{"formula": "Sr2Cu(PO4)2", "sg": "C2/m", "xc": "r²SCAN+U", "largest spin moment within a sphere [μB]": 0.72}
{"formula": "Ag2O10P2U", "sg": "C2/m", "xc": "r2SCAN meta-GGA", "energy above hull [meV/atom]": 0.0, "cohesive energy [eV/atom]": 5.14, "density [g/cm³]": 5.09, "formation energy with spin-orbit coupling [eV/atom]": -2.054}